lithium perchlorate (space group Pnma) by r²SCAN => elastic constant (C11) 78.6 GPa, elastic constant (C12) 15.1 GPa, elastic constant (C13) 26.4 GPa, elastic constant (C22) 44.4 GPa, elastic constant (C23) 11.5 GPa, elastic constant (C33) 55.2 GPa
GaFe$_{4}$ (space group I4/m) by r²SCAN (remark: elastically unstable) => elastic constant (C11) 195 GPa, elastic constant (C12) 152 GPa, elastic constant (C13) 117 GPa, elastic constant (C33) 215 GPa, elastic constant (C44) 67.9 GPa, elastic constant (C66) 78.9 GPa
CaAg8Te6 (space group R-3) by r2SCAN+rVV10 => elastic constant (C11) 49.2 GPa, elastic constant (C12) 30.0 GPa, elastic constant (C13) 17.8 GPa, elastic constant (C33) 46.9 GPa, elastic constant (C44) 9.0 GPa, elastic constant (C14) 2.2 GPa
SnGa$_{3}$In$_{12}$ (space group Pmmm) by r²SCAN => elastic constant (C44) -0.3 GPa, elastic constant (C55) 16.0 GPa, elastic constant (C66) 1.8 GPa
C$_{11}$H$_{18}$O$_{4}$ (space group P2$_{1}$) by r2SCAN+rVV10 => elastic constant (C46) 2.6 GPa
C12H16Cs2N12O16Zn (space group C2/m) by r2SCAN+rVV10 (remark: elastically unstable) => elastic constant (C46) 8.2 GPa
Ni$_{7}$Si$_{8}$ (space group P2/m) by r²SCAN => elastic constant (C46) -0.8 GPa
CaMn$_{2}$P$_{4}$O$_{14}$ (space group P1) by r2SCAN+U => elastic constant (C44) 18.9 GPa, elastic constant (C55) 21.6 GPa, elastic constant (C66) 23.4 GPa, elastic constant (C14) 7.1 GPa, elastic constant (C15) -5.5 GPa, elastic constant (C16) -1.5 GPa
LiGe (space group I41/a) by r²SCAN => elastic constant (C16) -2.4 GPa
MgY$_{3}$N (space group R$\bar{3}$c) by r²SCAN => elastic constant (C11) 144 GPa, elastic constant (C12) 37.6 GPa, elastic constant (C13) 34.7 GPa, elastic constant (C33) 150 GPa, elastic constant (C44) 49.2 GPa, elastic constant (C14) 8.1 GPa
BaC$_{2}$O$_{4}$·2H$_{2}$O (space group P2$_{1}$/c) by r2SCAN+rVV10 => elastic constant (C44) 17.8 GPa, elastic constant (C55) 16.9 GPa, elastic constant (C66) 15.9 GPa, elastic constant (C15) -6.0 GPa, elastic constant (C25) -7.2 GPa, elastic constant (C35) 3.7 GPa
Sn$_{2}$Pt$_{2}$NbY (space group Pmn2$_{1}$) by r²SCAN => elastic constant (C11) 222 GPa, elastic constant (C12) 85.2 GPa, elastic constant (C13) 95.6 GPa, elastic constant (C22) 206 GPa, elastic constant (C23) 90.2 GPa, elastic constant (C33) 208 GPa
SnZnBaS$_{4}$ (space group Fdd2) by r2SCAN+rVV10 => elastic constant (C44) 14.8 GPa, elastic constant (C55) 25.6 GPa, elastic constant (C66) 15.7 GPa
GaLa$_{5}$Se$_{4}$ (space group I4/m) by r2SCAN+rVV10 => elastic constant (C11) 148 GPa, elastic constant (C12) 36.9 GPa, elastic constant (C13) 19.0 GPa, elastic constant (C33) 169 GPa, elastic constant (C44) 22.6 GPa, elastic constant (C66) 40.4 GPa
Cs2(C6HO4Cl2)2(C6H2O4Cl2)·6H2O (space group P-1) by r2SCAN+rVV10 => elastic constant (C44) 6.5 GPa, elastic constant (C55) 8.3 GPa, elastic constant (C66) 14.7 GPa, elastic constant (C14) 0.0 GPa, elastic constant (C15) 9.1 GPa, elastic constant (C16) -1.3 GPa
Zn2Ga3Al6 (space group R-3m) by r²SCAN => elastic constant (C11) 108 GPa, elastic constant (C12) 64.7 GPa, elastic constant (C13) 66.8 GPa, elastic constant (C33) 111 GPa, elastic constant (C44) 18.7 GPa, elastic constant (C14) -1.7 GPa